{"compound": "MgZn₃S₄", "space_group": "P4̄3m, #215", "system": "Zn_S defect", "method": "DD-RSH-CAM", "remark": "further charges may be stable", "(4+/2+) CTL above the VBM [eV]": 0.83, "(4+/2+) CTL below the CBM [eV]": 3.54, "(2+/+) CTL above the VBM [eV]": 2.61, "(2+/+) CTL below the CBM [eV]": 1.75, "(+/0) CTL above the VBM [eV]": 2.64, "donor ionization energy (+/0) [eV]": 1.72}
{"compound": "CaY2O4", "space_group": "Fd-3m", "method": "r²SCAN", "average static dielectric constant": 12.8, "average polar phonon energy [meV]": 70, "mean phonon frequency [meV]": 38}
{"compound": "LaCmS₃", "space_group": "Pnma, #62", "method": "r²SCAN", "b-axis electron effective mass [m_0]": 0.48, "electron effective mass along the c axis [m_0]": 0.50, "electron m* (∥ a) [m_0]": 0.51}
{"compound": "Ti2MoSb", "space_group": "P4/mmm", "method": "MACE-MPA-0 (machine-learned potential)", "ΔEf [eV/atom]": -0.3}
{"compound": "C₁₂H₂₀CoN₂O₁₂", "space_group": "P1̄, #2", "method": "r2SCAN+U+rVV10", "bandgap pressure coefficient αP [meV/GPa]": -111, "calculated V(dE_g/dV) [eV]": 2.11, "calculated direct band gap deformation potential ∂Eg,dir/∂ln V [eV]": 2.09, "d(log moment)/d(log volume)": -0.01, "K [GPa]": 19.0}
{"compound": "C₁₁H₁₀Cu₂I₂N₂S", "space_group": "P1̄, #2", "system": "Si_N defect, site 2i at 0.13 0.42 0.38, in equilibrium with the phases into which the crystal would decompose", "method": "r2SCAN+rVV10 with HSE06 band edges", "charge-state -1 formation energy (EF at the VB maximum) [eV]": 4.53}
{"compound": "ScGaO3", "space_group": "C2/m", "method": "HSE06", "n-type Fermi surface complexity factor Nv*K* from HSE06": 1, "HSE06 electron effective mass along the lightest direction [m_0]": 0.39, "HSE06 electron effective mass along the heaviest direction [m_0]": 0.55, "minimum vertical separation between the two lowest conduction bands near the CBM (HSE06) [eV]": 0.68, "assured Fermi surface complexity factor for electrons from HSE06": 1, "assured conduction-band density of states effective mass at the HSE06 level [m_0]": 0.45}
{"compound": "Ir(111) on a Rb₂SnCl₆(111) substrate", "method": "r2SCAN+rVV10", "remark": "this method failed a lab check: work of separation", "separation work [J m⁻²]": 0.408}